Simulation summary

ScNbO4 in C2/m, holes by HSE06 + SOC (remark: The holes are so heavy that they may hop rather than move in bands, which the calculation assumes) → maximum power factor divided by relaxation time at room temperature 16 ×10¹⁰ W/(m K² s), maximum power factor divided by relaxation time at 600 K 23 ×10¹⁰ W/(m K² s), maximum power factor divided by relaxation time at 900 K 27 ×10¹⁰ W/(m K² s)
Cu4Au4Ge in I4/mmm by r²SCAN → σ_abs/V for a small spherical nanoparticle in water at λ = 400–700 nm 22 μm²/μm³, σ_abs/V for a small spherical nanoparticle in water at λ = 700–1350 nm 2.3 μm²/μm³